First-principles data

| Formula | Space group | Method | Result |
|---|---|---|---|
| Cu₂HgSiSTe₃ | #8 | DFT-r2SCAN | cell volume 410.8 Å³; number of formula units Z 2 |
| CuAu-ordered CuGaS2 | P-4m2 | r2SCAN+rVV10 | cell volume V (4 atoms) 73.46 Å³; volume per atom 18.37 Å³ |
| ScMoO4 | Pbcn | r2SCAN+U | unit-cell volume (Z = 4) 277.0 Å³; volume per atom 11.54 Å³ |
| CaBiVO5 | Pbca | r2SCAN+U | volume of the conventional unit cell 950.4 Å³; number of formula units Z 8; volume per atom 14.85 Å³ |
| FeCo₄Pd₅PtCu | #6 | MACE-MPA-0 (machine-learned potential) | cell volume V 163.5 Å³; number of atoms in the cell 12 |
| pyrochlore Y₂Ti₂O₇ | - | DFT-HSE06 | cell volume 1020 Å³; number of atoms in the cell 88 |
| SrSnO₃ | #148 | DFT-r2SCAN | unit-cell volume (hexagonal axes, 30 atoms) 443.9 Å³ |
| VMoH | #8 | PET-OMat-S (machine-learned potential) | unit cell volume 63.52 Å³; number of atoms in the cell 6; volume per atom 10.59 Å³ |
| HfAu₃ | #59 | PET-OMat (a learned potential that was trained on PBE), at its own relaxed structure and not DFT's | unit cell volume 146.3 Å³; number of atoms in the cell 8; volume per atom 18.29 Å³ |
| NaBiTi₂O₆ | #99 | r2SCAN+rVV10 | unit-cell volume 122.4 Å³; number of atoms in the cell 10 |
| SrAgSeF | #129 | DFT-PBE | volume of the unit cell 165.7 Å³; number of atoms in the cell 8; volume per atom 20.72 Å³ |
| AsCu₃ | #221 | DFT-r2SCAN | cell volume V 51.42 Å³; number of formula units Z 1; volume per atom 12.86 Å³ |